r2SCAN meta-GGA run on Be₃O₁₃Si₃Zn₄ (P4̄3n, #218), (110) facet (remark: may be polar) finished: specific surface energy = 1.9 J/m²
r2SCAN+rVV10 run on chalcopyrite BeGeP₂, (102) facet finished: specific surface energy = 1.3 J/m²
r2SCAN meta-GGA run on CuGd₃O₆ (Cmc2₁, #36), (131) facet (remark: may be polar) finished: specific surface energy = 1.1 J/m²
HSE06 hybrid DFT run on iron monoaluminide (FeAl) (Imma, #74), (001) facet, t_film = 12.3 Å (remark: doubtful: it includes the strain energy of another functional's geometry) finished: specific surface energy = 1.3 J/m²
DFT (PBEsol) run on CsNb₂NdO₇ (Pmc2₁, #26), (100) facet finished: specific surface energy = 0.2 J/m²
r2SCAN meta-GGA run on BaAg2Te2 (Pnma), (101) surface finished: specific surface energy = 0.4 J/m²
HSE06 hybrid DFT run on ordered Cs₀.₅Rb₀.₅LaO₂ (P6̄m2, #187), (112̄0) facet, t_film = 3.7 Å finished: specific surface energy = 0.5 J/m²
r2SCAN+rVV10 run on strontium hafnium selenide (SrHfSe₃) (P6₃/mmc, #194), (112̄0) facet (remark: perhaps lowered by a distortion) finished: specific surface energy = 0.3 J/m²